Computed values

| Compound | Symmetry | Functional | Remark | Result |
|---|---|---|---|---|
| CoSn | P63/mmc | DFT-r2SCAN | - | magnetic moment 0.00 μB/formula unit |
| LuMgAu | P-62m | DFT-r2SCAN | - | net magnetic moment 0.00 μB per formula unit |
| ZnNi2O3 | P-3m1 | DFT-r2SCAN | - | net moment 0.00 μB/formula unit |
| indium monoselenide | I4/mmm | DFT-r2SCAN | - | M_tot per f.u. 0.00 μ_B |
| Fe5GaC2 | I4/mcm | DFT-PBE | another spin order may be lower | magnetic moment 8.45 μB/formula unit |
| Zn2(O2)(SeO4)2 | P21/c | DFT-r2SCAN | - | net moment per formula unit 1.00 μB |
| β-FeB | Pnma | MS2 | - | total moment μ_tot 1.17 μB per formula unit |
| KAuSe | Cmcm | DFT-HSE06 | - | total spin moment per formula unit 0.00 μB |